Computed values

According to r²SCAN, trigonal Ca$_{2}$Bi$_{2}$O$_{7}$ (space group P3$_{1}$21) has a volume of the unit cell (66 atoms) of 929.9 Å³.

At the GGA-PBE level, tetragonal HfNi$_{4}$As$_{2}$ (space group P4$_{2}$/mnm) shows a volume of the unit cell of 186.2 Å³ and a number of formula units Z of 2.

According to r2SCAN+U, triclinic CaCo$_{3}$Si$_{4}$O$_{12}$ (space group P1) has a volume of the unit cell of 219.4 Å³ and a number of atoms in the cell of 20.

According to r²SCAN, orthorhombic Sc$_{3}$Zr (space group Cmmm) has a volume of the unit cell (8 atoms) of 193.8 Å³ and a volume per atom of 24.22 Å³.

At the PET-OMat-S+D3(BJ) (machine-learned potential) level, orthorhombic Sr$_{2}$CuPdCl$_{8}$ (space group Fmmm) (remark: not the ground state) shows a volume of the unit cell (Z = 4) of 1192 Å³ and a volume per atom of 24.82 Å³.

According to r2SCAN+SOC, trigonal TiMo$_{3}$N$_{4}$ (space group P$\bar{3}$m1) has a volume of the unit cell (8 atoms) of 79.12 Å³.

At the r2SCAN+rVV10 level, Y3BiTe3 (space group P21/m) shows a volume of the unit cell (14 atoms) of 476.8 Å³.

According to rSCAN, PtNi3SiGe (space group P-6m2) has a volume of the unit cell (Z = 1) of 74.20 Å³.

At the PET-OMAD-S (machine-learned potential) level, monoclinic HfZrSe$_{4}$ (space group P2$_{1}$/m) shows a volume of the unit cell of 312.0 Å³ and a number of formula units Z of 2.

At the r²SCAN level, triclinic CsNa$_{3}$TiO$_{4}$ (space group P$\bar{1}$) shows a volume of the unit cell (36 atoms) of 595.1 Å³ and a volume per atom of 16.53 Å³.

According to r²SCAN, rhombohedral Ba$_{7}$PbO$_{8}$ (space group R3m) has a volume of the unit cell (hexagonal axes) of 1010 Å³ and a number of atoms in the cell of 48.

According to r²SCAN, LiPt2Al (space group P4/mmm) has a volume of the unit cell of 160.3 Å³ and a number of formula units Z of 3.

According to GGA-PBEsol, orthorhombic Au$_{2}$HgSnS$_{2}$Te$_{2}$ (space group Fmm2) has a volume of the unit cell of 891.9 Å³, a number of formula units Z of 4 and a volume per atom of 27.87 Å³.

According to r2SCAN+rVV10, BaPtSb (space group P-6m2) has a volume of the unit cell (3 atoms) of 87.96 Å³.

According to r²SCAN, tetragonal Fe$_{4}$Co$_{3}$ (space group I4/mmm) has a volume of the unit cell (14 atoms) of 160.6 Å³.

According to GGA-PBEsol, orthorhombic TaIr$_{2}$Co (space group Ama2) has a volume of the unit cell (16 atoms) of 220.5 Å³.

According to r2SCAN+U, rhombohedral CoIn$_{2}$SnO$_{6}$ (space group R3) has a volume of the unit cell (hexagonal axes, 30 atoms) of 361.5 Å³.

According to MACE-MPA-0 (machine-learned potential), trigonal KAgRuCl$_{6}$ (space group P312) has a volume of the unit cell (Z = 1) of 270.6 Å³.

At the r²SCAN level, cubic Na$_{2}$MoO$_{4}$ (space group Fd$\bar{3}$m) shows a volume of the unit cell (Z = 8) of 745.4 Å³.

At the r²SCAN level, CdSnSTe (space group Cm) shows a volume of the unit cell (16 atoms) of 502.5 Å³.

According to rVV10, monoclinic RhClI$_{2}$ (space group C2/m) has a volume of the unit cell (16 atoms) of 483.6 Å³ and a volume per atom of 30.22 Å³.

At the MACE-MPA-0 (machine-learned potential) level, Ca2Ir2Al (space group Immm) shows a volume of the unit cell (10 atoms) of 207.2 Å³.

At the GGA-PBEsol level, WC-type MoN (space group P-6m2) shows a volume of the unit cell of 19.83 Å³, a number of formula units Z of 1 and a volume per atom of 9.915 Å³.

At the r²SCAN level, rhombohedral SrBi$_{3}$O$_{6}$ (space group R$\bar{3}$) shows a volume of the unit cell (hexagonal axes) of 986.4 Å³ and a number of formula units Z of 6.